sodium hexafluoroantimonate(V) [No. 149]; PBEsol; density: 3.50 g/cm³
Rb2Au3 [No. 166]; r²SCAN; density: 8.56 g/cm³; E_coh: 2.64 eV atom⁻¹; DOS at E_F: 0.289 per eV per atom
LuHfCu4 [No. 123]; r²SCAN; density: 10.83 g/cm³; ΔE vs. competing phases: 53 meV atom⁻¹; E_coh: 4.55 eV atom⁻¹; DOS at E_F: 0.33 per eV per atom
GdCuZnP2 [P3m1]; r²SCAN; density: 6.45 g/cm³; ΔE vs. competing phases: -39 meV atom⁻¹; E_coh: 4.13 eV atom⁻¹; DOS at E_F: 0.02 per eV per atom
Ca4La2Co9Ni4Sb [I4/mcm]; r²SCAN; density: 5.92 g/cm³; ΔE vs. competing phases: 52 meV atom⁻¹; E_coh: 4.18 eV atom⁻¹; DOS at E_F: 0.68 per eV per atom
calcium fluorosilicate [No. 160]; r²SCAN; density: 2.13 g/cm³; E_coh: 5.17 eV atom⁻¹ [measured: CaSiF6 (phase not stated): density 2.66 g/cm³ (291 K)]
K2Be(CN2)2 [No. 122]; r²SCAN; density: 2.04 g/cm³; E_coh: 5.03 eV atom⁻¹
MoAlSi [No. 43]; r²SCAN; density: 5.89 g/cm³; ΔE vs. competing phases: 28 meV atom⁻¹; E_coh: 5.02 eV atom⁻¹; DOS at E_F: 0.54 per eV per atom
Pb2FeF6 [No. 64]; r²SCAN+U; density: 7.73 g/cm³; ΔE vs. competing phases: 13 meV atom⁻¹
Sc3In3Sn4 [No. 38]; r²SCAN; density: 6.80 g/cm³; ΔE vs. competing phases: 25 meV atom⁻¹; E_coh: 3.65 eV atom⁻¹; DOS at E_F: 0.44 per eV per atom
LuCd3 [Cmcm]; r²SCAN; density: 9.47 g/cm³; ΔE vs. competing phases: -24 meV atom⁻¹; E_coh: 2.14 eV atom⁻¹; DOS at E_F: 0.38 per eV per atom
RaIBr [No. 129]; r²SCAN+rVV10; density: 5.94 g/cm³; ΔE vs. competing phases: 33 meV atom⁻¹; E_coh: 3.84 eV atom⁻¹
BaRhPd4As3 [Cmcm]; PBE; density: 8.61 g/cm³; ΔE vs. competing phases: -20 meV atom⁻¹; E_coh: 4.11 eV atom⁻¹; DOS at E_F: 0.54 per eV per atom
Li2AuBi [No. 216]; r²SCAN; density: 9.10 g/cm³; E_coh: 2.68 eV atom⁻¹; DOS at E_F: 0.099 per eV per atom
Y6Co2In [No. 71]; r²SCAN; density: 5.47 g/cm³; ΔE vs. competing phases: 11 meV atom⁻¹; E_coh: 4.29 eV atom⁻¹; DOS at E_F: 0.67 per eV per atom
Li4Mg2ON2 [No. 160]; r²SCAN+rVV10; density: 2.06 g/cm³; ΔE vs. competing phases: 130 meV atom⁻¹; E_coh: 3.59 eV atom⁻¹